Simulation summary

[DFT (r2SCAN)] AlF3 (P41212): volume of the conventional unit cell (Z = 4) = 198.9 Å³